Calculated properties

With DFT-r2SCAN, we obtain for Ca2Pt4Ge3As (P-4m2) an average volume of calcium atoms by Bader partitioning of 13.7 Å^3, an average volume of platinum atoms by Bader partitioning of 24.0 Å^3, an average volume of germanium atoms by Bader partitioning of 16.2 Å^3 and an average volume of arsenic atoms by Bader partitioning of 18.3 Å^3.
With DFT-HSE06, we obtain for a Sc-on-vanadium antisite defect (Sc_V) in scheelite-type ScVO4 (I4_1/a) a (0/−2) thermodynamic transition level above the valence band edge of 1.49 eV and a (0/−2) thermodynamic transition level below the conduction band edge of 2.49 eV.
Calculations on intermetallic SrMg2Zn2 (C2/m) with MACE-MPA-0 (machine-learned potential) (remark: without LO-TO splitting) yield a highest phonon wavenumber at q = 0 (without LO–TO splitting) of 214 cm⁻¹.
Calculations on intermetallic Sc4PtZn3 (P4/mmm) with DFT-r2SCAN yield a plasma frequency ωp of 4.43 eV, an RMS Fermi velocity of 4.54 ×10⁵ m/s, an interconnect figure of merit ρλ of 12.2 ×10⁻¹⁶ Ω m², a minimum plasma energy ħω_p of 3.85 eV, a largest principal plasma frequency of 4.69 eV and a resistivity–mean free path product along the best axis of 11.2 ×10⁻¹⁶ Ω m².
With DFT-r2SCAN, we obtain for intermetallic SrMgGa (P4/nmm) an average volume of strontium atoms by Bader partitioning of 23.4 Å^3, an average volume of magnesium atoms by Bader partitioning of 9.2 Å^3 and an average volume of gallium atoms by Bader partitioning of 50.6 Å^3.
Calculations on Cs16Ag8Bi7IBr48 (I4/m) with HSEsol yield an E_f of -1.19 eV per atom.
With DFT-r2SCAN, we obtain for Sr2MnRh4Sb3 (P-4m2) an E_f of -0.75 eV per atom.
Calculations on NiCu4Au3 (I4/mmm) with DFT-r2SCAN yield a worst-axis ρ0λ of 10.9 ×10⁻¹⁶ Ω m².
Calculations on the Y2MoO6 (100) [C2/c]/zirconium trisulfide (001) [P2_1/m] interface with r²SCAN+rVV10 yield an ideal work of separation of 0.36 J/m², a shortest distance across the interface of 2.84 angstrom and an interface dipole (ID) of 0.19 eV.
With DFT-r2SCAN, we obtain for the (310) surface of Fe3PdN (Pm-3m) a surface energy of 1.92 J/m².
Calculations on zirconium ruthenium silicide (Zr2Ru5Si3) (R-3m) with DFT-r2SCAN yield a ρ of 9.00 g/cm3, a decomposition energy (negative if stable) of 34 meV/atom and a crystal binding energy relative to isolated atoms of 6.44 eV per atom.
Calculations on yttrium silver fluoride (YAg6F12) (R-3) with DFT-r2SCAN yield an elastic stiffness C11 of 70.0 GPa, an elastic stiffness C12 of 47.2 GPa, an elastic stiffness C13 of 59.0 GPa, an elastic stiffness C33 of 97.8 GPa, an elastic stiffness C44 of 14.8 GPa and an elastic stiffness C14 of -0.7 GPa.
With DFT-r2SCAN, we obtain for Mg2NiSi2 (C2/m) a real permittivity ε′ at 633 nm of 5.1 and an absorptive part ε2 of the complex permittivity for 633 nm light of 15.
With DFT-HSE06, we obtain for cadmium lead fluoride (CdPbF6) (R-3) (remark: doubtful: it relaxed to a cell whose proportions differ from the given one's by over 8%) a minimum optical phonon frequency ω_min at the Γ point (imaginary modes negative) of 69.84 cm⁻¹.
With DFT-r2SCAN, we obtain for a (0001)-oriented surface of SrSbAsO6 (P312) (terminated by half a plane of Sr, with 3 O beneath, from the bulk band edges) a valence band maximum below the vacuum level of 4.65 eV.
With DFT-r2SCAN, we obtain for vanadium lead oxide (VPbO2) (R-3m) (+1% [11-20] uniaxial strain) (remark: doubtful: the cells may be in different spin or electronic states, so their differences needn't come from the stated change) a minimum optical phonon frequency ω_min at the Γ point (imaginary modes negative) of 34.22 cm⁻¹.